First-principles data

KSbS$_2$ (C2/c) by r2SCAN+rVV10 => energy to give off solid S 0.74 eV per S atom, mass that the first step gives off as S 14.3 %